First-principles data

SrNiIn4 in Cmcm, (150) surface, no spin by r²SCAN => vacuum work function 3.7 eV
tetragonal ordered Cd<sub>0.75</sub>Zn<sub>0.25</sub>Te in I-42m, #121, hydrogen interstitial defect by the study of a defect in DD-RSH-CAM (with r²SCAN's lattice and size correction) => depth of the defect donor level below the conduction band edge (DD-RSH-CAM functional) 0.63 eV, DD-RSH-CAM acceptor ionisation energy of the defect, measured from the valence band edge 1.42 eV, deepest defect level from the nearest band edge (DD-RSH-CAM) 0.63 eV, E<sub>f</sub>(H_i⁺) at the VBM (DD-RSH-CAM, relative to H<sub>2</sub> gas) 0.87 eV
monoclinic CaBa<sub>2</sub>B<sub>2</sub>S<sub>6</sub> in C2/m, #12, 300 K by r²SCAN => cubic anharmonic force as a percentage of the harmonic force at classical thermal displacements 18, percent of heat-carrying phonon scattering due to four-phonon processes 13, percent of lattice heat conduction due to interband phonon tunneling 12
MgSiPAs in I212121 by r²SCAN => direction-averaged hole mass m<sub>h</sub> (harmonic mean) 0.318 m_e, G<sub>VRH</sub> 35.35 GPa, VRH Young's modulus 91.27 GPa, ν<sub>VRH</sub> 0.291, aggregate compressional wave velocity V<sub>P</sub> 6.337 km s⁻¹
HfN(100) on NbIr<sub>3</sub>(100) by r²SCAN+rVV10 => interfacial work of separation 4.64 J/m^2, minimum atom–atom distance between film and substrate 2.57 Å, contact potential difference -2.42 eV
orthorhombic Cr<sub>3</sub>La<sub>2</sub>O<sub>12</sub> in Fddd, #70 by r²SCAN => atomic volume 16 Å^3/atom
monoclinic V<sub>3</sub>SrO<sub>8</sub> in C2/m, #12 by r²SCAN+U => density of states effective mass for electrons 1.6 m_e, effective density of states for electrons at room temperature 5e+19 cm⁻³, spacing of the two lowest conduction bands in the spin channel of the CBM 0.20 eV, E<sub>CBM</sub>(opposite spin) − E<sub>CBM</sub> 0.51 eV, m<sub>h</sub>* 9.6 m_e, hole DOS effective mass 8.1 m_e
tetragonal In<sub>2</sub>AgY in I4/mmm, #139 by r²SCAN (remark: metallic, and in good metals electrons carry most of the heat) => electronic thermal conductivity from the Wiedemann–Franz law at room temperature 42 W/(m K), B/G ratio 1.90, compressional wave velocity 3.90 km s⁻¹, transverse sound velocity 2.17 km s⁻¹, v<sub>m</sub> 2.41 km s⁻¹, Debye temp. 253 K, theoretical minimum κ<sub>L</sub> 0.57 W/(m K)
V12Ga3P in Pmmm by r²SCAN => number of 3p electrons per phosphorus atom in filled states 3.8, barycentre of the filled part of the P 3p band referenced to the Fermi energy -4.91 eV
orthorhombic PtPd<sub>2</sub>Mg<sub>8</sub> in Immm, #71 by r²SCAN => ħω_p (intraband, unscreened) 5.42 eV, lowest principal unscreened plasma frequency 3.93 eV, lowest plasmon energy 12.68 eV, Q<sub>LSP</sub> (−ε′/ε″) at 633 nm 1.8, solar absorptivity of the opaque material 25 %, daylight transmission at 10 nm thickness 41 %
hexagonal SnPdU in P6<sub>3</sub>/mmc, #194 by r²SCAN => V<sub>zz</sub> at the Pd nucleus -2.91 ×10²¹ V/m², η<sub>Q</sub>(Pd) 0.08, abs(C<sub>Q</sub>) for Pd 46.4 MHz, highest Pd NQR frequency 13.9 MHz, V<sub>zz</sub> at the Sn nucleus 4.79 ×10²¹ V/m², η<sub>Q</sub>(Sn) 0.15
orthorhombic SrZrO<sub>3</sub>(010) on Pt(100) by r²SCAN+rVV10 (remark: an idealized interface; this method failed its lab check) => inverse interfacial capacitance density in the optical limit -2.4 m²/F, clamped-ion equivalent oxide thickness change ΔEOT -0.8 Å